{"compound": "monoclinic Ba2MgO7Si2", "system": "electrons", "method": "r2SCAN + SOC", "Seebeck coefficient at 900 K and a carrier concentration of 1e+18 cm⁻³ [μV/K]": -539, "Seebeck coefficient at 900 K and a carrier concentration of 1e+19 cm⁻³ [μV/K]": -342, "Seebeck coefficient at 900 K and a carrier concentration of 1e+20 cm⁻³ [μV/K]": -159}